formula & space group & method & result \\
\hline
ZrSnS3Se & Cm & rVV10 & unit cell volume 294.1 Å³; number of atoms in the cell 12; volume per atom 24.51 Å³ \\
PbBiAl2O5F & P4/m, #83 & DFT (r2SCAN) & unit-cell volume 532.8 Å³; number of formula units Z 4; volume per atom 13.32 Å³ \\
Zn3As2 & P42/nmc & SCAN & unit cell volume 800.0 Å³; number of formula units Z 8 \\
La2Ti4O11 & C2/m, #12 & r2SCAN+U & unit-cell volume (Z = 2) 421.6 Å³ \\
ZnAlSbTe & Pmn2_1, #31 & DFT (r2SCAN) & unit cell volume (8 atoms) 232.2 Å³ \\
Mo3Ir & Pm-3n & DFT-PBEsol & unit-cell volume (Z = 2) 120.3 Å³ \\
ZrCuAgSi2 & F222, #22 & optPBE-vdW & unit cell volume (20 atoms) 322.7 Å³ \\
MnCo3Ni & R3m & PET-OMat-S (machine-learned potential) & unit cell volume (hexagonal axes) 162.7 Å³; number of atoms in the cell 15 \\